Computed values

We ran r²SCAN+rVV10 on PdCs2SeS (#44) and found that its average volume of cesium atoms by Bader partitioning is 34.9 Å^3, its average volume of palladium atoms by Bader partitioning is 21.6 Å^3, its average volume of selenium atoms by Bader partitioning is 31.2 Å^3 and its average volume of sulfur atoms by Bader partitioning is 28.0 Å^3. When Cs3Zr2I9 (P63/mmc) is calculated with r²SCAN+rVV10, the energy above the convex hull is 0.0 meV atom⁻¹, the cohesive energy of the solid is 3.39 eV/atom, the mass per unit volume is 4.84 g/cm³ and the formation energy E_f calculated with spin–orbit coupling (SOC) is -1.418 eV/atom. We ran r²SCAN+U on tetragonal trirutile Ta2CrO6 and found that its Cr 3d partial density of states at the Fermi level per eV per Cr atom is 0.56, its Ta 5d partial density of states at the Fermi level per eV per Ta atom is 0.52 and its O 2p partial density of states at the Fermi level per eV per O atom is 0.037. When Np3CaK4O12 (#229) is calculated with r2SCAN, the vib. free energy (50 K) is 49 meV atom⁻¹, the vib. free energy (100 K) is 46 meV atom⁻¹, the vib. free energy (200 K) is 32 meV atom⁻¹, the vib. free energy (298 K) is 9 meV atom⁻¹, the vib. free energy (600 K) is -101 meV atom⁻¹ and the vib. free energy (1000 K) is -305 meV atom⁻¹. When Np3NiK2O12 (#12) is calculated with r2SCAN, the energy above the convex hull is 83 meV atom⁻¹, the cohesive energy of the solid is 5.47 eV/atom, the mass per unit volume is 5.61 g/cm³ and the formation energy E_f calculated with spin–orbit coupling (SOC) is -2.549 eV/atom. We ran r2SCAN on HfCaAs2 (#166) (remark: metallic, and in good metals electrons carry most of the heat) and found that its Pugh's ductility index (B/G) is 1.44, its longitudinal sound velocity is 4.75 km s⁻¹, its transverse sound velocity is 2.85 km s⁻¹, its v_m is 3.15 km s⁻¹, its θ_Debye is 331 K and its glass limit of κ_lat is 0.72 W/(m·K). When Cu3NiCo2 (#156) is calculated with MACE-MPA-0 (machine-learned potential), the lowest ω_opt(Γ) (< 0 if imaginary) is 56.60 1/cm. We ran r²SCAN+rVV10 on a film of Nb3Ge (100) on Ca4P2O (001) (remark: this method failed a lab check: work of separation) and found that its ideal work of separation (W_sep) is 1.84 J m-2. When chalcopyrite CuBS2 (ε_[001] = +1.5%, uniaxial) is calculated with PBEsol, the volume per atom is 13.8 Å³ per atom. When PdCoY2 (#123) is calculated with r2SCAN, the R at λ = 450 nm is 48 %, the R at λ = 550 nm is 48 %, the R at λ = 633 nm is 49 % and the R at λ = 650 nm is 49 %. We ran r²SCAN shifted to the HSE06 gap on CaPbLa2O6 (R3) and found that its ordinary refractive index at 589 nm is 2.12 and its index of refraction along c at a wavelength of 589 nm is 2.06. When Ta2Ni2Mg2O9 (#165) is calculated with r²SCAN+U, the energy above the convex hull is 20 meV atom⁻¹, the mass per unit volume is 6.97 g/cm³ and the formation energy E_f calculated with spin–orbit coupling (SOC) is -2.665 eV/atom. We ran r2SCAN on PdYb3 (#62) and found that its mean Bader charge on ytterbium atoms is 0.77 e and its mean Bader charge on palladium atoms is -2.32 e. When Cu4GeTe5 (#166) is calculated with PET-OMat-S (machine-learned potential), the lowest ω_opt(Γ) (< 0 if imaginary) is -38.35 1/cm. When Sn4PoSe3 (#6) is calculated with r²SCAN+rVV10, the ΔE_f is -0.37 eV/atom. We ran HSE06 on BiY2O2 (#139) and found that its ΔE_f is -2.85 eV/atom.